Simulation summary

At the HSE12s level, ordered Cs₀.₅K₀.₅HBr₂ (space group I422) shows a unit cell volume (16 atoms) of 521.8 Å³. At the revPBE+D3 level, Er₃Al₅O₁₂ garnet shows a unit cell volume (160 atoms) of 1715 Å³. According to rev-vdW-DF2, β-SnF₂ (space group P2₁2₁2₁) has a unit cell volume of 212.9 Å³ and a number of formula units Z of 4. According to r2SCANh, LuAg16Ga7Al8S32 (space group I-4) has a unit cell volume (Z = 2) of 2767 Å³.